DFT results

When tetragonal La₂RhPd₃Sb₄ (P4̄m2, tetragonal) is calculated with r²SCAN, the imaginary part of the interband dielectric function at 3 eV is 11 and the imaginary part of the interband dielectric function at 5 eV is 8.9. When Mn on Ga's site next to interstitial Ga in wurtzite GaN (P63mc) is calculated with HSE06 (remark: Mn_Ga–Ga_i(+1) has rearranged away from the named sites), the pair binding energy for Mn_Ga (q = -1) + Gaᵢ (q = +2) ⇌ (Mn_Ga–Gaᵢ) (q = +1) (positive = bound) is 2.99 eV. We ran r2SCAN+rVV10 on orthorhombic ordered Ge₀.₇₅Si₀.₂₅Te (Pmn2₁, orthorhombic) and found that its electron band mass is 0.11 m_e. We ran r²SCAN on rhombohedral Ba₇Sn(BO₃)₆ (R3̄, rhombohedral) and found that its average vibrational frequency of the barium atoms is 100 cm^-1, its average vibrational frequency of the tin atoms is 207 cm^-1, its average vibrational frequency of the boron atoms is 880 cm^-1 and its average vibrational frequency of the oxygen atoms is 448 cm^-1.